First-principles data

formula; symmetry; functional; cell volume (Z = 2) [Å³]; volume per atom [Å³]
CaF2; P42/mnm; MACE-MPA-0 (machine-learned potential); 99.37; 16.56